Calculated properties

monoclinic SnN2I2 (space group C2/m) was studied in r2SCAN+rVV10, where its electron effective mass parallel to the layers equals 0.29 m_0, its electron DOS effective mass equals 0.88 m_0, its conduction-band effective DOS at 300 K equals 2.1e+19 per cm³, its energy separation to the next conduction band equals 0.61 eV, its effective mass (holes) equals 1.7 m_0 and its in-plane hole effective mass equals 1.1 m_0.
fluckite (CaMn(HAsO4)2·2H2O) was studied in r2SCAN+U+rVV10, where its electron effective mass parallel to the layers equals 0.51 m_0, its electron DOS effective mass equals 0.49 m_0, its conduction-band effective DOS at 300 K equals 8.6e+18 per cm³, its separation between the lowest conduction band and the next one of the same spin equals 1.12 eV, its DOS effective mass m*_DOS (holes) equals 16 m_0 and its Nv at 300 K equals 1.6e+21 per cm³.
triclinic C13H11NNiO6 (space group P-1) was studied in r2SCAN+rVV10, where its electron effective mass parallel to the layers equals 13 m_0, its electron DOS effective mass equals 9.0 m_0, its conduction-band effective DOS at 300 K equals 6.7e+20 per cm³, its separation between the lowest conduction band and the next one of the same spin equals 0.04 eV, its in-plane hole effective mass equals 38 m_0 and its DOS effective mass m*_DOS (holes) equals 17 m_0.
monoclinic MnInCl6 (space group C2) was studied in r2SCAN+U+rVV10, where its electron effective mass parallel to the layers equals 2.9 m_0, its electron DOS effective mass equals 2.3 m_0, its conduction-band effective DOS at 300 K equals 8.6e+19 per cm³, its separation between the lowest conduction band and the next one of the same spin equals 3.17 eV, its ΔE from CBM to opposite-spin CBM equals 2.48 eV and its effective mass (holes) equals 2.4 m_0.
Within r2SCAN+rVV10, triclinic LiAu2Br5 (space group P1) is found to have an electron effective mass parallel to the layers of 1.4 m_0, an electron DOS effective mass of 3.3 m_0, a conduction-band effective DOS at 300 K of 1.5e+20 per cm³, an energy separation to the next conduction band of 2.87 eV, an effective mass (holes) of 1.4 m_0 and an in-plane hole effective mass of 1.1 m_0.
BaCaI4 (space group P2/m) was studied in r2SCAN+rVV10, where its electron effective mass parallel to the layers equals 0.55 m_0, its electron DOS effective mass equals 0.94 m_0, its conduction-band effective DOS at 300 K equals 2.3e+19 per cm³, its energy separation to the next conduction band equals 0.32 eV, its effective mass (holes) equals 0.98 m_0 and its in-plane hole effective mass equals 1.9 m_0.
monoclinic C8H6N3NaO2 (space group C2/c) was studied in r2SCAN+rVV10, where its electron effective mass parallel to the layers equals 4.1 m_0, its electron DOS effective mass equals 3.6 m_0, its conduction-band effective DOS at 300 K equals 1.7e+20 per cm³, its energy separation to the next conduction band equals 0.00 eV, its effective mass (holes) equals 11 m_0 and its in-plane hole effective mass equals 7.4 m_0.
Within r2SCAN+rVV10, FeOCl-type zirconium nitride bromide is found to have an electron effective mass parallel to the layers of 0.35 m_0, an electron DOS effective mass of 1.4 m_0, a conduction-band effective DOS at 300 K of 4.2e+19 per cm³, an energy separation to the next conduction band of 1.31 eV, an effective mass (holes) of 0.83 m_0 and an in-plane hole effective mass of 0.57 m_0.
orthorhombic Hg2PBr (space group Pmma) was studied in r2SCAN+rVV10, where its electron effective mass parallel to the layers equals 0.14 m_0, its electron DOS effective mass equals 0.22 m_0, its conduction-band effective DOS at 300 K equals 2.6e+18 per cm³, its energy separation to the next conduction band equals 0.50 eV, its effective mass (holes) equals 0.46 m_0 and its in-plane hole effective mass equals 0.31 m_0.
C4H9CuNO3 (space group P21/c) was studied in r2SCAN+rVV10, where its electron effective mass parallel to the layers equals 43 m_0, its electron DOS effective mass equals 25 m_0, its conduction-band effective DOS at 300 K equals 3.1e+21 per cm³, its separation between the lowest conduction band and the next one of the same spin equals 0.00 eV, its effective mass (holes) equals 46 m_0 and its in-plane hole effective mass equals 35 m_0.
orthorhombic BeGeBr4 (space group Cmcm) was studied in r2SCAN+rVV10, where its electron effective mass parallel to the layers equals 0.41 m_0, its electron DOS effective mass equals 1.9 m_0, its conduction-band effective DOS at 300 K equals 6.8e+19 per cm³, its energy separation to the next conduction band equals 0.06 eV, its effective mass (holes) equals 0.88 m_0 and its in-plane hole effective mass equals 0.61 m_0.